DFT results

Nb2RuH2 (I4/mmm), temperature: 300
functional: self-consistent phonons (a learned potential corrected by PBEsol, on DFT's structure as the potential relaxed it when warm)
vibrational entropy at 300 K by SCPH in a potential corrected to PBEsol: 109.5 J/(mol K)

cubic Rb₂KCoF₆ (Fm3̄m), temperature: 300
functional: self-consistent phonons (a learned potential corrected by PBEsol, on DFT's structure as the potential relaxed it when warm)
vibrational entropy at 300 K by SCPH in a potential corrected to PBEsol: 311 J/(mol K)
temperature from which it is stable by SCPH in a potential corrected to PBEsol: 0.0 K

cubic CsGeI3 (Pm-3m), temperature: 300
functional: self-consistent phonons (a learned potential corrected by PBEsol, on DFT's structure as the potential relaxed it when warm)
vibrational entropy at 300 K by SCPH in a potential corrected to PBEsol: 293.5 J/(mol K)
temperature from which it is stable by SCPH in a potential corrected to PBEsol: 180 K

alpha-BaZn₂P₂, temperature: 300
functional: self-consistent phonons (a learned potential corrected by PBEsol, on DFT's structure as the potential relaxed it when warm)
vibrational entropy at 300 K by SCPH in a potential corrected to PBEsol: 167.0 J/(mol K)
temperature from which it is stable by SCPH in a potential corrected to PBEsol: 0.0 K